First-principles data

- NbNiCd (F-43m, No. 216): GGA-PBEsol density of states within about 0.2 eV of the Fermi level 1.573 states/eV per atom, mean Fermi velocity 2.119 10⁵ m/s, elastic constant C11 206.4 GPa, elastic constant C12 111.5 GPa, elastic constant C44 -4.00 GPa, Drude plasma energy (mean over directions) 4.134 eV
- Ti3WAl2 (P4/mmm, No. 123): vdW-DF3-opt2 density of states within about 0.2 eV of the Fermi level 0.671 states/eV per atom